Calculated properties

We ran HSE06 on Fe8GeSi3Zr2 (Amm2) (remark: doubtful) and found that its unit cell volume (28 atoms) is 397.8 Å³ and its volume per atom is 14.21 Å³.
When Mg2TaIr3 (Cmmm) is calculated with r²SCAN, the unit cell volume (Z = 4) is 365.5 Å³ and the volume per atom is 15.23 Å³.
We ran r2SCAN0 on PbPdTi (F-43m) and found that its unit cell volume (Z = 4) is 240.5 Å³.
When Sc6IrO12 (R-3) is calculated with r²SCAN, the unit cell volume (hexagonal axes, 57 atoms) is 644.1 Å³.
We ran SOGGA on B2Cu2S2SeTe (C2) and found that its unit cell volume is 254.4 Å³ and its number of formula units Z is 2.
We ran LDA on MoReS8W2 (Pmm2) and found that its unit cell volume is 202.9 Å³ and its number of formula units Z is 1.
We ran r2SCAN+U on F6MnRe (R-3) and found that its unit cell volume (hexagonal axes) is 339.1 Å³, its number of atoms in the cell is 24 and its volume per atom is 14.13 Å³.
We ran PBE on alpha-CdO4S and found that its unit cell volume is 156.7 Å³ and its number of formula units Z is 2.
We ran OFR2 on AgAl2Ta (P4/mmm) and found that its unit cell volume (4 atoms) is 64.60 Å³.
When FeSe2Tl (F222) is calculated with r²SCAN, the unit cell volume (48 atoms) is 1279 Å³.
We ran vdW-DF-C09 on S2Zr (R-3m) and found that its unit cell volume (hexagonal axes, 18 atoms) is 395.4 Å³ and its volume per atom is 21.97 Å³.
When MnSbTi (P4/nmm) is calculated with N12, the unit cell volume (6 atoms) is 98.26 Å³.
When C5Nb4W (R-3m) is calculated with r2SCAN+rVV10, the unit cell volume (hexagonal axes, 30 atoms) is 335.2 Å³.
We ran PBEsol on SiSn (R-3m) and found that its unit cell volume (hexagonal axes) is 319.1 Å³ and its number of formula units Z is 6.
When CsCl-type AlRu is calculated with PBE, the unit cell volume is 27.10 Å³ and the number of formula units Z is 1.
When N11Ni34Zn12 (Cmmm) is calculated with r²SCAN, the unit cell volume (Z = 2) is 1183 Å³ and the volume per atom is 10.38 Å³.
When V5Cu (P4/mmm) is calculated with PBEsol, the unit cell volume (Z = 1) is 76.54 Å³ and the volume per atom is 12.76 Å³.
We ran r²SCAN on BaCuP (I4_1md) and found that its unit cell volume (Z = 4) is 278.0 Å³.
When SrCuBi (P63/mmc) is calculated with HSE06, the unit cell volume (Z = 2) is 167.6 Å³.
We ran r²SCAN on PaPt3 (P6_3/mmc) and found that its unit cell volume (8 atoms) is 143.8 Å³.
We ran PBEsol on STeZn2 (P-4m2) and found that its unit cell volume (4 atoms) is 93.35 Å³.
When Cs2MgPbSe4 (I-42m) is calculated with SevenNet-l3i5 (machine-learned potential), the unit cell volume (16 atoms) is 587.7 Å³ and the volume per atom is 36.73 Å³.
When BiCu3InPd (P-6m2) is calculated with PBE, the unit cell volume (6 atoms) is 105.8 Å³.
We ran PBE on Pb3GeS2Te2 (P4/mmm) and found that its unit cell volume is 238.4 Å³ and its number of atoms in the cell is 8.
When Ga3In3O12W (R3) is calculated with PBE, the unit cell volume (hexagonal axes, 57 atoms) is 670.7 Å³.
We ran r2SCANh on La5Si3 (I4/mcm) and found that its unit cell volume (32 atoms) is 904.0 Å³.
We ran r²SCAN on CNTi2 (P4/mmm) and found that its unit cell volume (Z = 1) is 39.27 Å³.
We ran PBEsol on AgInTe2 (C2) and found that its unit cell volume (Z = 2) is 264.1 Å³ and its volume per atom is 33.01 Å³.
We ran PBEsol on Co3Ta (Pmmn) and found that its unit cell volume is 93.53 Å³, its number of atoms in the cell is 8 and its volume per atom is 11.69 Å³.
When CsCu2Se6Ti2Tl (Pm) is calculated with PBEsol, the unit cell volume is 282.7 Å³ and the number of atoms in the cell is 12.
We ran r²SCAN on IrSi (Pm-3m) and found that its unit cell volume (Z = 1) is 26.61 Å³ and its volume per atom is 13.30 Å³.
When wurtzite CdO is calculated with AM05, the unit cell volume (Z = 2) is 65.51 Å³.